Calculated properties

OFR2 predicts that infinite-layer SrCuO2 (space group P4/mmm) has a unit-cell volume (4 atoms) of 52.22 Å³.
r2SCAN+rVV10 gives EuB2O3F2 (space group P63cm) a unit-cell volume of 155.2 Å³, a number of atoms in the cell of 16 and a volume per atom of 9.700 Å³.
r²SCAN gives CsAg2F5 (space group C2/c) a unit-cell volume of 593.0 Å³ and a number of formula units Z of 4.
r²SCAN predicts that L21 LaAg₂In has a unit-cell volume of 373.4 Å³ and a number of formula units Z of 4.
optB86b-vdW gives 1T'-TaTe₂ a unit-cell volume of 473.9 Å³ and a number of formula units Z of 6.
r2SCANh predicts that YFeO3 (space group R3c) has a unit-cell volume (hexagonal axes, 30 atoms) of 346.8 Å³.
r2SCAN+U+rVV10 predicts that CuSi₂O₅ (space group P2/m) has a unit-cell volume (Z = 1) of 91.44 Å³.
PBEsol gives SnSi₅ (space group P2₁/m) a unit-cell volume of 265.6 Å³ and a number of atoms in the cell of 12.
PBE predicts that ScTaO₄ (space group Cmc2₁) has a unit-cell volume of 314.3 Å³ and a number of atoms in the cell of 24.
r²SCAN gives BaSr₅Se₃Te₃ (space group Cm) a unit-cell volume (24 atoms) of 844.3 Å³.
PBEsol predicts that NbRu₄Ge₃ (space group Pmmm) has a unit-cell volume of 112.0 Å³ and a number of atoms in the cell of 8.
r²SCAN predicts that Ba₂Ga₃Al₄Ge (space group P4̄m2) has a unit-cell volume of 227.6 Å³ and a number of formula units Z of 1.
r²SCAN predicts that LiZn₄AuSi₄F₃₀ (space group P1̄) has a unit-cell volume of 449.6 Å³ and a number of atoms in the cell of 40.
r²SCAN gives Sc₄SnSe₃ (space group Cmmm) a unit-cell volume of 347.3 Å³, a number of formula units Z of 2 and a volume per atom of 21.71 Å³.
r2SCAN+D3 gives NbAu2 (space group P6/mmm) a unit-cell volume of 50.79 Å³ and a number of formula units Z of 1.
PBE predicts that AuAgGa₆ (space group R3̄m) has a unit-cell volume (hexagonal axes, Z = 3) of 468.1 Å³.
LDA gives SnGeSi (space group Cm) a unit-cell volume of 602.1 Å³ and a number of atoms in the cell of 24.
r²SCAN gives ordered HgSe₀.₂Te₀.₈ (space group I4/mmm) a unit-cell volume (20 atoms) of 551.2 Å³.
PBE predicts that ordered ZnS₀.₅Se₀.₅ (space group Pmc2₁) has a unit-cell volume (8 atoms) of 174.9 Å³.
r²SCAN predicts that TiFeP (space group P6̄2m) has a unit-cell volume of 112.4 Å³ and a number of formula units Z of 3.
PBE gives β-Ti a unit-cell volume (2 atoms) of 34.52 Å³ and a volume per atom of 17.26 Å³.
PBE gives HfNbO₄ (space group C2/m) a unit-cell volume (Z = 4) of 336.9 Å³ and a volume per atom of 14.04 Å³.
GFN1-xTB (tight binding) gives BAl₃P₂As₂ (space group Cmm2) a unit-cell volume of 304.9 Å³ and a number of atoms in the cell of 16.
PET-MAD-S 1.6 (machine-learned potential) predicts that Al₂InGaSe₆ (space group P3̄m1) has a unit-cell volume of 243.9 Å³ and a number of formula units Z of 1.